{"compound": "Pd5S", "space_group": "C2/m", "method": "PBEsol+DMFT", "maximum dynamically screened moment of a d shell in the paramagnetic state [μB]": 0.054, "largest instantaneous d-shell magnetic moment [μB]": 0.725, "effective mass enhancement": 1.110}
{"compound": "MgBeSn2As4", "space_group": "I-4", "method": "HSE06", "theoretical minimum direct band gap [eV]": 1.27, "theoretical E_gap with SO coupling [eV]": 1.15}
{"compound": "Ag5Si3", "space_group": "C2/m", "method": "PET-OMAD-S (machine-learned potential)", "cell volume per atom [Å3/atom]": 16.6}
{"compound": "Mg2Al2Se5", "space_group": "P-3m1", "system": "F incorporated on the Se sublattice, Wyckoff position 2d (1/3, 2/3, 0.81), most favorable growth conditions for the defect", "method": "r²SCAN+rVV10 with HSE06 band edges", "defect formation energy of the +1 charge state for EF at the valence band edge [eV]": -0.50, "defect formation energy of the -1 charge state for EF at the valence band edge [eV]": 3.17}
{"compound": "Y6P2SeS3", "space_group": "C2/m", "method": "r²SCAN", "remark": "metallic, and in good metals electrons carry most of the heat", "K/G": 1.56, "longitudinal sound velocity [km s⁻¹]": 5.92, "transverse elastic wave velocity vt [km s⁻¹]": 3.48, "average sound velocity [km s⁻¹]": 3.86, "θ_Debye [K]": 409, "lower limit of lattice thermal conductivity [W/mK]": 0.91}
{"compound": "zirconium disulfide", "space_group": "R-3m", "system": "F incorporated on the S sublattice, multiplicity 6, Wyckoff letter c, fractional position 0, 0, 0.21", "method": "HSE06", "(+/0) donor level above the valence band [eV]": 1.62, "(+/0) donor level below the conduction band [eV]": 0.02}
{"compound": "BaPd4Bi12", "space_group": "Im-3", "method": "r²SCAN+rVV10", "reflectance at 450 nm [%]": 60, "reflectance at 550 nm [%]": 62, "reflectance at 633 nm [%]": 67, "reflectance at 650 nm [%]": 67}
{"compound": "Fe5Ni2", "space_group": "R-3m", "system": "(11-20) surface", "method": "r²SCAN", "workfunction [eV]": 4.74}